Calculated properties

Ti3Cu (Pm-3n) was studied in rVV10, where its cell volume V (Z = 2) equals 125.7 Å³ and its volume per atom equals 15.71 Å³. Within r2SCAN+rVV10, Sn2Sb (P-3m1) is found to have a unit cell volume of 85.65 Å³, a number of formula units Z of 1 and a volume per atom of 28.55 Å³.